According to r²SCAN, orthorhombic Sc3AlO (scandium aluminum oxide) [Cmcm] has a principal EFG component V_zz at the Al site of 3.33 ×10²¹ V/m², an asymmetry parameter η of the Al EFG tensor of 0.36, an Al quadrupolar coupling magnitude of 11.8 MHz, a position of the highest-frequency peak in the aluminum NQR spectrum of 3.46 MHz, a principal EFG component V_zz at the O site of 0.88 ×10²¹ V/m² and an asymmetry parameter η of the O EFG tensor of 0.49.

At the r²SCAN level, hexagonal MgSc4C2Te [P-6m2] shows a principal EFG component V_zz at the Te site of 1.82 ×10²¹ V/m² and an asymmetry parameter η of the Te EFG tensor of 0.00.

At the r²SCAN level, trigonal Li2PuN2 (lithium plutonium nitride) [P-3m1] shows a principal EFG component V_zz at the Li site of -0.09 ×10²¹ V/m², an asymmetry parameter η of the Li EFG tensor of 0.09, a Li quadrupolar coupling magnitude of 0.087 MHz, a position of the highest-frequency peak in the lithium NQR spectrum of 0.043 MHz, a principal EFG component V_zz at the N site of 0.43 ×10²¹ V/m² and an asymmetry parameter η of the N EFG tensor of 0.57.

According to r²SCAN, orthorhombic Fe2PuGeC [Cmcm] has a principal EFG component V_zz at the C site of -1.90 ×10²¹ V/m² and an asymmetry parameter η of the C EFG tensor of 0.09.

At the r²SCAN level, TiMnCo2 [P4/mmm] shows a principal EFG component V_zz at the Ti site of 0.62 ×10²¹ V/m², an asymmetry parameter η of the Ti EFG tensor of 0.00, a Ti quadrupolar coupling magnitude of 3.70 MHz, a position of the highest-frequency peak in the titanium NQR spectrum of 0.792 MHz, a principal EFG component V_zz at the Mn site of -0.50 ×10²¹ V/m² and an asymmetry parameter η of the Mn EFG tensor of 0.00.

At the r²SCAN level, Mg3Ag4In2Ga2 [P-3m1] shows a principal EFG component V_zz at the In site of 3.55 ×10²¹ V/m², an asymmetry parameter η of the In EFG tensor of 0.00, an In quadrupolar coupling magnitude of 66.2 MHz, a position of the highest-frequency peak in the indium NQR spectrum of 11.0 MHz, a principal EFG component V_zz at the Ga site of 3.67 ×10²¹ V/m² and an asymmetry parameter η of the Ga EFG tensor of 0.00.

At the r²SCAN level, tetragonal Sr2CuAu4Ge3 (strontium copper gold germanide) [P-4m2] shows a principal EFG component V_zz at the Sr site of -0.36 ×10²¹ V/m², a Sr quadrupolar coupling magnitude of 2.67 MHz, a position of the highest-frequency peak in the strontium NQR spectrum of 0.445 MHz, a principal EFG component V_zz at the Cu site of 3.12 ×10²¹ V/m² and an asymmetry parameter η of the Cu EFG tensor of 0.00.

At the r2SCAN+rVV10 level, trigonal CdMgSeS [P3m1] shows a principal EFG component V_zz at the Mg site of -0.18 ×10²¹ V/m², an asymmetry parameter η of the Mg EFG tensor of 0.00, a Mg quadrupolar coupling magnitude of 0.865 MHz, a position of the highest-frequency peak in the magnesium NQR spectrum of 0.260 MHz, a principal EFG component V_zz at the Cd site of 0.77 ×10²¹ V/m² and an asymmetry parameter η of the Cd EFG tensor of 0.00.

According to r²SCAN, Sr3Ag4Al4 [I-43m] has a principal EFG component V_zz at the Sr site of -6.51 ×10²¹ V/m², an asymmetry parameter η of the Sr EFG tensor of 0.00, a Sr quadrupolar coupling magnitude of 48.0 MHz, a position of the highest-frequency peak in the strontium NQR spectrum of 8.00 MHz, a principal EFG component V_zz at the Ag site of -7.47 ×10²¹ V/m² and an asymmetry parameter η of the Ag EFG tensor of 0.00.

According to r²SCAN, orthorhombic LaCuSi2 (lanthanum copper silicide) [Cmcm] has a principal EFG component V_zz at the La site of -0.73 ×10²¹ V/m², an asymmetry parameter η of the La EFG tensor of 0.87, a La quadrupolar coupling magnitude of 3.63 MHz, a position of the highest-frequency peak in the lanthanum NQR spectrum of 0.715 MHz, a principal EFG component V_zz at the Cu site of -1.30 ×10²¹ V/m² and an asymmetry parameter η of the Cu EFG tensor of 0.07.

At the r2SCAN+rVV10 level, tetragonal HgCs2SiTe4 [I-42m] shows a principal EFG component V_zz at the Cs site of 9.38 ×10²¹ V/m², an asymmetry parameter η of the Cs EFG tensor of 0.60, a Cs quadrupolar coupling magnitude of 0.778 MHz, a position of the highest-frequency peak in the cesium NQR spectrum of 0.160 MHz, a principal EFG component V_zz at the Si site of -0.71 ×10²¹ V/m² and an asymmetry parameter η of the Si EFG tensor of 0.00.

At the r²SCAN level, monoclinic ordered Ni3Ga1.5Al0.5 [P2_1/m] shows a principal EFG component V_zz at the Al site of 0.76 ×10²¹ V/m², an asymmetry parameter η of the Al EFG tensor of 0.57, an Al quadrupolar coupling magnitude of 2.68 MHz and a position of the highest-frequency peak in the aluminum NQR spectrum of 0.763 MHz.

At the r2SCAN+rVV10 level, tetragonal YAsOSe2 [P4/nmm] shows a principal EFG component V_zz at the Y site of 6.63 ×10²¹ V/m², an asymmetry parameter η of the Y EFG tensor of 0.00, a principal EFG component V_zz at the As site of -7.21 ×10²¹ V/m², an asymmetry parameter η of the As EFG tensor of 0.00, an As quadrupolar coupling magnitude of 54.2 MHz and a position of the highest-frequency peak in the arsenic NQR spectrum of 27.1 MHz.

At the r2SCAN+rVV10 level, tetragonal La2AgSb4 (lanthanum silver antimonide) [P-4m2] shows a principal EFG component V_zz at the La site of 3.23 ×10²¹ V/m², an asymmetry parameter η of the La EFG tensor of 0.72, a La quadrupolar coupling magnitude of 16.1 MHz, a position of the highest-frequency peak in the lanthanum NQR spectrum of 3.26 MHz, a principal EFG component V_zz at the Ag site of 1.88 ×10²¹ V/m² and an asymmetry parameter η of the Ag EFG tensor of 0.00.

According to r2SCAN+rVV10, orthorhombic NaBeScTe3 (sodium beryllium scandium telluride) [Cmcm] has a principal EFG component V_zz at the Na site of -0.26 ×10²¹ V/m², an asymmetry parameter η of the Na EFG tensor of 0.03, a Na quadrupolar coupling magnitude of 0.649 MHz, a position of the highest-frequency peak in the sodium NQR spectrum of 0.325 MHz, a principal EFG component V_zz at the Be site of 0.173 ×10²¹ V/m² and an asymmetry parameter η of the Be EFG tensor of 0.82.

According to r2SCAN+U+rVV10, KLiFeBr4 [I-4] has a principal EFG component V_zz at the K site of 1.00 ×10²¹ V/m², an asymmetry parameter η of the K EFG tensor of 0.00, a K quadrupolar coupling magnitude of 1.46 MHz, a position of the highest-frequency peak in the potassium NQR spectrum of 0.728 MHz, a principal EFG component V_zz at the Li site of 0.049 ×10²¹ V/m² and an asymmetry parameter η of the Li EFG tensor of 0.00.

According to r²SCAN, tetragonal Zr4CuGa intermetallic [P4/mcc] has a principal EFG component V_zz at the Zr site of 6.21 ×10²¹ V/m², an asymmetry parameter η of the Zr EFG tensor of 0.62, a Zr quadrupolar coupling magnitude of 26.4 MHz, a position of the highest-frequency peak in the zirconium NQR spectrum of 7.45 MHz, a principal EFG component V_zz at the Cu site of 1.53 ×10²¹ V/m² and an asymmetry parameter η of the Cu EFG tensor of 0.00.

At the r²SCAN level, CaRh4Sn6 [I-42m] shows a principal EFG component V_zz at the Ca site of 3.48 ×10²¹ V/m², an asymmetry parameter η of the Ca EFG tensor of 0.00, a Ca quadrupolar coupling magnitude of 3.44 MHz, a position of the highest-frequency peak in the calcium NQR spectrum of 0.737 MHz, a principal EFG component V_zz at the Rh site of -4.80 ×10²¹ V/m² and an asymmetry parameter η of the Rh EFG tensor of 0.46.

According to r²SCAN, tetragonal LaWN3 (lanthanum tungsten nitride) [P4mm] has a principal EFG component V_zz at the La site of 6.53 ×10²¹ V/m², an asymmetry parameter η of the La EFG tensor of 0.00, a La quadrupolar coupling magnitude of 32.5 MHz, a position of the highest-frequency peak in the lanthanum NQR spectrum of 6.97 MHz, a principal EFG component V_zz at the W site of 30.7 ×10²¹ V/m² and an asymmetry parameter η of the W EFG tensor of 0.00.

According to r²SCAN, ZnIn2Ga [R3m] has a principal EFG component V_zz at the Zn site of 4.53 ×10²¹ V/m², an asymmetry parameter η of the Zn EFG tensor of 0.00, a Zn quadrupolar coupling magnitude of 13.4 MHz, a position of the highest-frequency peak in the zinc NQR spectrum of 4.01 MHz, a principal EFG component V_zz at the Ga site of 7.05 ×10²¹ V/m² and an asymmetry parameter η of the Ga EFG tensor of 0.00.

According to r²SCAN, hexagonal CaRuO3 (calcium ruthenium trioxide) [P6_322] has a principal EFG component V_zz at the Ca site of -0.02 ×10²¹ V/m², a principal EFG component V_zz at the Ru site of 2.92 ×10²¹ V/m², an asymmetry parameter η of the Ru EFG tensor of 0.08, a Ru quadrupolar coupling magnitude of 32.5 MHz, a position of the highest-frequency peak in the ruthenium NQR spectrum of 9.72 MHz and a principal EFG component V_zz at the O site of -6.02 ×10²¹ V/m².

According to r²SCAN, tetragonal Zn2Ir2CoFeNb2 [P-4m2] has a principal EFG component V_zz at the Nb site of -0.59 ×10²¹ V/m², an asymmetry parameter η of the Nb EFG tensor of 0.72, a Nb quadrupolar coupling magnitude of 4.55 MHz, a position of the highest-frequency peak in the niobium NQR spectrum of 0.725 MHz and a principal EFG component V_zz at the Fe site of -0.97 ×10²¹ V/m².

At the r2SCAN+rVV10 level, rhombohedral ordered Cs0.625K0.375Cl [R-3m] shows a principal EFG component V_zz at the K site of 0.57 ×10²¹ V/m², an asymmetry parameter η of the K EFG tensor of 0.98, a K quadrupolar coupling magnitude of 0.829 MHz and a position of the highest-frequency peak in the potassium NQR spectrum of 0.476 MHz.

At the r²SCAN level, cubic SrScMg4 intermetallic [F-43m] shows a principal EFG component V_zz at the Sr site of 0.00 ×10²¹ V/m², a principal EFG component V_zz at the Sc site of 0.00 ×10²¹ V/m², a principal EFG component V_zz at the Mg site of 0.17 ×10²¹ V/m², an asymmetry parameter η of the Mg EFG tensor of 0.00, a Mg quadrupolar coupling magnitude of 0.802 MHz and a position of the highest-frequency peak in the magnesium NQR spectrum of 0.241 MHz.